crystal & symmetry & case & functional & remark & result \\
\hline
V3MoRu & C2/m & - & DFT-r2SCAN & - & imaginary dielectric function ε$_2$ (interband only) at 0.5 eV 66; imaginary dielectric function ε$_2$ (interband only) at 0.75 eV 53; imaginary dielectric function ε$_2$ (interband only) at 1 eV 47; imaginary dielectric function ε$_2$ (interband only) at 1.25 eV 44; imaginary dielectric function ε$_2$ (interband only) at 1.5 eV 42; imaginary dielectric function ε$_2$ (interband only) at 2 eV 34 \\
AlPt$_2$ & Pnma, orthorhombic & neutral Al vacancy, μ_Al at the Al-rich limit & DFT-r2SCAN & - & formation energy 3.22 eV \\
Li$_2$N$_2$Ti & P$\bar{3}$m1, trigonal & uniaxially strained by +2.4% along [1$\bar{1}$00] & LDA+U & - & ΔE vs. the undeformed cell 5.403 meV/atom; uniaxial stress (tension positive) 8.417 GPa \\
BaLi$_2$SiTe$_4$ & I$\bar{4}$2m, tetragonal & temperature: 300, mass of: Li, mass: 63.5 & Boltzmann equation in r2SCAN, with Li's mass set to 63.5 & - & directionally averaged κ$_L$ at 300 K from the r2SCAN phonon BTE with one element's mass altered 1.10 W/m·K; largest principal value of the r2SCAN BTE lattice thermal conductivity tensor at 300 K with the mass of one element artificially altered 1.23 W/m·K; lowest directional κ$_L$ at 300 K (r2SCAN, phonon BTE, mass of one element altered) 0.85 W/m·K; ratio of maximum to minimum directional lattice thermal conductivity at 300 K from the Boltzmann transport equation with r2SCAN and an altered atomic mass for one element 1.46; κ$_{lat}$ (avg., isotopically pure, 300 K, r2SCAN-BTE, mass of one element modified) 1.13 W/m·K; mean relative phonon linewidth at 300 K (BTE, r2SCAN, one element's mass changed) 2.26 % \\
Zr2NbPt & P4/mmm & - & DFT-r2SCAN & - & E$_f$ -0.56 eV atom⁻¹ \\
P$_{12}$Ru$_{19}$Zr$_5$ & P$\bar{6}$2m, hexagonal & - & DFT-r2SCAN & - & bulk modulus K 251 GPa \\
Zn4(P2S6)3 & C2/m & interstitial H & DFT-HSE06 & - & transition level (+1/-1) above E$_v$ 1.70 eV; transition level (+1/-1) below E$_c$ 1.07 eV \\
Fm-3m LaN(100) on Fm-3m Rb2TeCl6(100) & - & - & r2SCAN+rVV10 & - & separation work 0.25 J/m²; smallest cross-interface atomic separation 3.18 Å; interfacial dipole -0.90 eV \\
Fe$_3$Ir$_2$Pd & P4/mmm, tetragonal & - & DFT-r2SCAN & - & absolute local spin moment on Fe including SOC 3.26 μB \\
magnesiocoulsonite (MgO$_4$V$_2$) & - & +2% equibiaxial strain in (001) & MACE-MPA-0 (machine-learned potential) & not the ground state & lowest zone-centre optic mode frequency (negative when imaginary) 38.01 cm^-1 \\
N$_3$U$_2$ & P$\bar{3}$m1, trigonal & (0001)-oriented surface, 5.7-Å-thick slab & DFT-HSE06 & doubtful & theoretical band gap 1.14 eV \\
Cu$_3$Ir$_2$ & R$\bar{3}$m, rhombohedral & - & DFT-r2SCAN & - & imaginary dielectric function ε$_2$ (interband only) at 0.5 eV 103; imaginary dielectric function ε$_2$ (interband only) at 0.75 eV 79; imaginary dielectric function ε$_2$ (interband only) at 1 eV 62; imaginary dielectric function ε$_2$ (interband only) at 1.25 eV 42; imaginary dielectric function ε$_2$ (interband only) at 1.5 eV 36; imaginary dielectric function ε$_2$ (interband only) at 2 eV 24 \\